Computed values

- Nb2CuSb3 in P-4m2, +1.5% uniaxial strain parallel to [001]: PBEsol+DMFT electronic heat capacity coefficient γ 11.052 mJ/(mol K²)
- CuNiH6 in R-3: PBEsol+DMFT electronic heat capacity coefficient γ 2.416 mJ/(mol K²)
- MoNi3Ag4 in R3m: PBEsol+DMFT electronic heat capacity coefficient γ 41.088 mJ/(mol K²)
- RuP3 in P-1, (001) facet, 3.6 Å slab: PBEsol+DMFT electronic heat capacity coefficient γ 8.148 mJ/(mol K²)
- TiSi (titanium monosilicide) in P6_3/mmc: PBEsol+DMFT electronic heat capacity coefficient γ 3.156 mJ/(mol K²)
- VWZrN2 in Cc: PBEsol+DMFT electronic heat capacity coefficient γ 7.790 mJ/(mol K²)
- ZrTi3O in Pm-3m: PBEsol+DMFT electronic heat capacity coefficient γ 9.975 mJ/(mol K²)
- Sc2TiZnN in P4/mmm, -4.5% uniaxial strain along [001]: PBEsol+DMFT electronic heat capacity coefficient γ 9.055 mJ/(mol K²)
- RhAg in Pm-3m: PBEsol+DMFT electronic heat capacity coefficient γ 16.570 mJ/(mol K²)
- Nb2CSe2 in R-3m: PBEsol+DMFT electronic heat capacity coefficient γ 2.830 mJ/(mol K²)
- PtNiTe10 in C2/m, (001) in-plane biaxial strain of +2%, no out-of-plane cell relaxation: PBEsol+DMFT electronic heat capacity coefficient γ 15.10 mJ/(mol K²)
- RuZrVN2 in R3m, on the lattice of RuZrNbN2: PBEsol+DMFT electronic heat capacity coefficient γ 33.210 mJ/(mol K²)
- Zn2CoY3 in P4/mmm, at 2 GPa: PBEsol+DMFT electronic heat capacity coefficient γ 18.090 mJ/(mol K²)
- InV2HfC in P4/mmm: PBEsol+DMFT electronic heat capacity coefficient γ 14.770 mJ/(mol K²)
- NiZnYGe2 in F222: PBEsol+DMFT electronic heat capacity coefficient γ 2.955 mJ/(mol K²)
- Sn2VSe6 in R-3, two-dimensional (2D) nanosheet, 1-layer-thick film: PBEsol+DMFT (remark: not the ground state) electronic heat capacity coefficient γ 11.907 mJ/(mol K²)
- PdCr2B2 in Immm: PBEsol+DMFT (remark: not the ground state) electronic heat capacity coefficient γ 10.825 mJ/(mol K²)
- GaIrRuV in F-43m: PBEsol+DMFT electronic heat capacity coefficient γ 19.824 mJ/(mol K²)
- RuSiO4 in Cmmm: PBEsol+DMFT electronic heat capacity coefficient γ 27.858 mJ/(mol K²)
- CoFeBaP2 in I-4m2: PBEsol+DMFT electronic heat capacity coefficient γ 5.525 mJ/(mol K²)
- Pt4V in I4/m: PBEsol+DMFT electronic heat capacity coefficient γ 16.490 mJ/(mol K²)
- Sn3V2S2Se8 in P3m1, same cell size and shape as Ta2Sn3S2Se8: PBEsol+DMFT electronic heat capacity coefficient γ 110.53 mJ/(mol K²)
- FeNi2Te4 in C2/m: PBEsol+DMFT electronic heat capacity coefficient γ 19.992 mJ/(mol K²)
- V2Se in P4/nmm, sheet, 2 layers: PBEsol+DMFT electronic heat capacity coefficient γ 7.995 mJ/(mol K²)